Computed values

SnP2S6 [#146]
functional: r2SCAN+rVV10
volume of the unit cell (hexagonal axes): 609.9 Å³
number of atoms in the cell: 27

Cs2Hg3Se4 [#72]
functional: r2SCAN+rVV10
cell volume V: 1155 Å³
number of formula units Z: 4

Rb2MnSiSe4 [#70]
functional: r2SCAN+rVV10
volume of the conventional unit cell: 1994 Å³
number of formula units Z: 8
volume per atom: 31.15 Å³

MgPt [#221]
functional: PET-OMat-S (machine-learned potential)
volume of the conventional unit cell (Z = 1): 31.73 Å³
volume per atom: 15.86 Å³

Co2PtNiSi4 [#6]
functional: DFT-PBE
unit cell volume (8 atoms): 102.2 Å³

Ca2LaGaS5 [#123]
functional: DFT-r2SCAN
cell volume V: 209.0 Å³
number of atoms in the cell: 9

Hg3Mg2Zn2Se7 [#1]
functional: DFT-r2SCAN
unit cell volume: 370.5 Å³
number of formula units Z: 1
volume per atom: 26.47 Å³

SrIn2Se2S2 [#66]
functional: HSEsol
volume of the unit cell: 752.1 Å³
number of atoms in the cell: 28

LaMgAl11O19 [#186]
functional: DFT-r2SCAN
unit cell volume (Z = 2): 597.1 Å³
volume per atom: 9.330 Å³

Sc2Ni3Si [#194]
functional: PET-OMat-S (machine-learned potential)
unit cell volume: 165.8 Å³
number of atoms in the cell: 12

ordered W0.5Mo0.5Se2 [#187]
functional: PBE+D3(BJ)
unit cell volume: 118.4 Å³
number of atoms in the cell: 6

GeSi2O6 [#5]
functional: PW91
volume of the unit cell: 232.9 Å³
number of atoms in the cell: 18
volume per atom: 12.94 Å³

Cu3TaSe4 [#215]
functional: DFT-PBEsol
unit cell volume (8 atoms): 175.8 Å³

SrZrTiO5 [#15]
functional: DFT-r2SCAN
unit cell volume: 468.5 Å³
number of atoms in the cell: 32

ordered Zn2Ge0.5Si0.5O4 [#156]
functional: DFT-r2SCAN
volume of the conventional unit cell: 153.4 Å³
number of atoms in the cell: 14

1T-TiTe2
functional: r2SCAN+D3(BJ)
volume of the unit cell: 80.93 Å³
number of atoms in the cell: 3

ordered In0.25Ga0.75Sb [#160]
functional: DFT-PBE
unit cell volume (hexagonal axes, 24 atoms): 759.3 Å³
volume per atom: 31.64 Å³

Na3Sr3GaP4 [#186]
functional: r2SCAN+rVV10
cell volume V: 555.1 Å³
number of formula units Z: 2

NaMgNbO4 [#143]
functional: DFT-r2SCAN
unit-cell volume: 243.2 Å³
number of formula units Z: 3

TiRu3 [Pm-3m]
functional: HISS+SOC
volume of the conventional unit cell (Z = 1): 54.51 Å³

monoclinic GeAs [#12]
functional: SevenNet-l3i5+D3(BJ) (machine-learned potential)
unit cell volume (24 atoms): 546.7 Å³

Ca2CrWO6 [P21/c]
functional: r2SCAN+U
unit cell volume: 227.2 Å³
number of formula units Z: 2

Hf2Mo2N [#123]
functional: DFT-r2SCAN
volume of the conventional unit cell: 1215 Å³
number of formula units Z: 16

InBiS [C2/m]
functional: rVV10
volume of the unit cell: 367.3 Å³
number of formula units Z: 4

ScInTe2 [#166]
functional: BEEF-vdW
cell volume V (hexagonal axes): 388.2 Å³
number of atoms in the cell: 12

MgSc2S4 [Imma]
functional: DFT-HSE06
unit cell volume (Z = 4): 564.5 Å³

LaBr2I [#166]
functional: DFT (LDA)
volume of the conventional unit cell (hexagonal axes): 756.7 Å³
number of atoms in the cell: 24

AuIn4 [Ccce]
functional: DFT-PBEsol
unit-cell volume: 484.0 Å³
number of atoms in the cell: 20
volume per atom: 24.20 Å³

WTe3O9 [R-3]
functional: r2SCAN+rVV10
volume of the unit cell (hexagonal axes, 78 atoms): 1086 Å³

K2TeI6 [#148]
functional: rVV10
unit cell volume (hexagonal axes): 1138 Å³
number of formula units Z: 3
volume per atom: 42.15 Å³

BeHCl [#24]
functional: DFT-r2SCAN
unit cell volume (12 atoms): 181.4 Å³

Ba3Mo2As4 [#12]
functional: DFT-r2SCAN
volume of the unit cell: 1629 Å³
number of formula units Z: 6